{"formula": "intermetallic Rh2Pt6Zn", "sg": "C2/m", "xc": "r²SCAN", "volume [Å³/atom]": 14.8}
{"formula": "LaPt2B2C", "sg": "I4/mmm", "xc": "r²SCAN", "permittivity at 633 nm (ε1)": 3.8, "permittivity at 633 nm (ε2)": 14}
{"formula": "K6OTe2", "sg": "Fm-3m", "xc": "MACE-MPA-0 (machine-learned potential)", "volume [Å³/atom]": 36.3}
{"formula": "intermetallic Fe8Co2Ga (110)", "sg": "C2/m", "xc": "r²SCAN", "work function [eV]": 3.84}
{"formula": "At2Br", "sg": "C2", "xc": "r2SCAN+rVV10", "energy of formation [eV/atom]": -0.08}
{"formula": "Bi2TeO6", "sg": "Cmce", "case": "holes", "xc": "r2SCAN + spin-orbit coupling", "Seebeck coefficient at 600 K (doping 1e+18 per cm³) [μV/K]": 771, "Seebeck coefficient at 600 K (doping 1e+19 per cm³) [μV/K]": 572, "Seebeck coefficient at 600 K (doping 1e+20 per cm³) [μV/K]": 374, "Seebeck coefficient at 600 K (doping 1e+21 per cm³) [μV/K]": 178}
{"formula": "K5BrCl4", "sg": "R-3m", "xc": "r2SCAN+rVV10", "energy of formation [eV/atom]": -2.23}
{"formula": "rubidium potassium palladium sulfide (RbKPdS2)", "sg": "Imm2", "xc": "r2SCAN+rVV10 shifted to the HSE06 gap", "refractive index at long wavelengths": 2.26, "electronic permittivity": 5.12, "refractive index at 589 nm": 2.44, "birefringence at long wavelengths": 0.620, "birefringence at 589 nm": 0.837, "onset of direct absorption at 1 per μm [eV]": 2.89}
{"formula": "Cs4PoO5", "sg": "I4", "xc": "r2SCAN shifted to the HSE06 gap", "refractive index at long wavelengths": 1.82, "electronic permittivity": 3.31, "refractive index at 589 nm": 1.88, "birefringence at long wavelengths": 0.108, "birefringence at 589 nm": 0.139, "onset of direct absorption at 1 per μm [eV]": 3.03}
{"formula": "magnesium indium nitride (Mg2InN)", "sg": "P6_3/mmc", "case": "(10-11) surface plane, half a layer of N termination above In", "xc": "r²SCAN", "tensile surface stress averaged over directions [N/m]": 0.2}
{"formula": "rubidium palladium platinum oxide (Rb2Pd3PtO6)", "sg": "R-3m", "xc": "r²SCAN", "mean Bader charge (Rb) [e]": 0.87, "mean Bader charge (Pd) [e]": 0.82, "mean Bader charge (Pt) [e]": 1.52, "mean Bader charge (O) [e]": -0.95}
{"formula": "škáchaite (CaCo(CO3)2)", "xc": "r2SCAN+U", "electron mass (in the ab plane) [m_e]": 7.8, "electron mass (along c) [m_e]": 10}